Q: What does r²SCAN+rVV10 give for tetragonal Cs₂YbBrCl₃ (space group I4mm)?
A: The E_form is -2.45 eV/atom.

Q: What does r²SCAN+U+rVV10 give for monoclinic CsMn₂InCl₆ (space group C2/c)?
A: The E_form is -1.58 eV/atom.

Task: estimate the r²SCAN+U result for 12R-Cs₂NaFeF₆.
Answer: E_form -2.96 eV/atom

Q: What does r²SCAN+rVV10 give for triclinic C₁₅H₁₃N₃O₅ (space group P1̄)?
A: The E_form is -0.19 eV/atom.

Task: estimate the DFT-HSE06 result for MgZnSi (space group P42/mmc) (1 + 1 superlattice).
Answer: E_form -0.01 eV/atom

Task: estimate the r²SCAN+D3(BJ)-ATM result for monoclinic Mg₂Hf₂GeO₈ (space group C2).
Answer: E_form -2.96 eV/atom

Task: estimate the r²SCAN-L result for CaCu2Sn2 (space group P4/nmm).
Answer: E_form -0.28 eV/atom

Task: estimate the DFT-r2SCAN result for YSc2Fe (space group P21/m).
Answer: E_form 0.08 eV/atom